Computed values

formula	symmetry	theory	result	expt.
TaFeCo	Imma, no. 74	r²SCAN	calculated density 12.5 g cm⁻³	-
LaCu4In	Cmmm	r²SCAN	calculated density 8.063 g cm⁻³; average nearest-neighbour interatomic distance 2.648 Å; lattice parameter a 5.194 Å; unit cell dimension b 9.452 Å; c-axis length 4.262 Å; mean first-shell distance at the Cu site 2.757 Å	-
MnPd<sub>2</sub>	P-3m1, no. 164	r²SCAN	calculated density 9.94 g cm⁻³; energy above the convex hull of competing phases 121 meV per atom; energy of cohesion 4.14 eV atom⁻¹; D(E<sub>F</sub>) 0.40 per eV per atom	-
tistarite (Ti<sub>2</sub>O<sub>3</sub>)	-	r²SCAN	calculated density 4.63 g cm⁻³; energy above the convex hull of competing phases -21 meV per atom; energy of cohesion 6.74 eV atom⁻¹; D(E<sub>F</sub>) 0.21 per eV per atom	density = 4.49 g/cm³ (corundum), cohesive energy = 6.666 eV per atom